DFT results

formula; symmetry; method; result; experiment
Li4ScOsO6; C2/m; r2SCAN; "density 5.42 g/cm³; cohesive energy 5.25 eV/atom"; -
rhombohedral NaP3; #166; PBEsol; "density 1.581 g/cm³; mean distance to the nearest neighbour 2.234 Å; lattice constant a 5.015 Å; lattice constant c 16.77 Å; mean distance from the P site to its first shell of neighbours 1.976 Å"; -
tetragonal AcCuSi3; #107; r2SCAN; "density 6.61 g/cm³; cohesive energy 4.65 eV/atom; states at Fermi level 0.372 per eV per atom"; -
rhombohedral TeCl6; #148; r2SCAN+D4; density 2.89 g/cm³; -
BaPdS2; Cmcm; PBE; "density 4.88 g/cm³; energy above competing phases -2 meV/atom; cohesive energy 4.19 eV/atom"; -
trigonal KAg3S2; #164; r2SCAN; "density 4.31 g/cm³; energy above competing phases 31 meV/atom; cohesive energy 3.04 eV/atom"; -
CsICl2; R-3m; r2SCAN+rVV10; "density 4.00 g/cm³; energy above competing phases -52 meV/atom; cohesive energy 2.60 eV/atom"; density 3.86 g/cm³
monoclinic Ti2Nb5C; #12; r2SCAN+rVV10; "density 7.41 g/cm³; energy above competing phases 45 meV/atom; cohesive energy 6.66 eV/atom; states at Fermi level 1.01 per eV per atom"; -
cubic Na4Mg(CN2)3; #229; r2SCAN; "density 2.40 g/cm³; energy above competing phases -29 meV/atom; cohesive energy 4.77 eV/atom"; -
monoclinic zirconium diiodide; #12; r2SCAN+D3; "density 5.98 g/cm³; energy above competing phases 54 meV/atom; states at Fermi level 0.35 per eV per atom"; -
tetragonal K2AgNbS4; #82; r2SCAN+rVV10; "density 3.11 g/cm³; energy above competing phases 54 meV/atom; cohesive energy 4.12 eV/atom"; -
orthorhombic MgBeF4; #63; PBE; "density 2.70 g/cm³; energy above competing phases 37 meV/atom; cohesive energy 4.99 eV/atom"; -